r2SCAN predicts that ZrSi3O8 (P3m1) has a unit cell volume of 237.5 Å³ and a number of formula units Z of 1. HSE06 gives Sc3AsSeS (Imm2) a unit cell volume (12 atoms) of 232.0 Å³. r²SCAN+rVV10 predicts that Pb2Sn2S3Te (Cm) has a volume of the conventional unit cell of 435.5 Å³ and a number of formula units Z of 2. SevenNet-l3i5 (machine-learned potential) predicts that TiNi6Zn (P-6m2) has a cell volume (8 atoms) of 92.22 Å³ and a volume per atom of 11.53 Å³. PBEsol predicts that V3MoAl2N2 (P3m1) has a volume of the unit cell of 93.62 Å³, a number of formula units Z of 1 and a volume per atom of 11.70 Å³. LDA predicts that rubidium auride (RbAu) (Fm-3m) has a unit cell volume of 294.4 Å³ and a number of atoms in the cell of 8. BEEF-vdW gives HfTiSiGeO8 (Imm2) a volume of the conventional unit cell (24 atoms) of 249.1 Å³ and a volume per atom of 10.38 Å³. vdW-DF-cx gives Sr2Ir2GaSi (P4mm) a unit cell volume of 133.8 Å³, a number of formula units Z of 1 and a volume per atom of 22.30 Å³.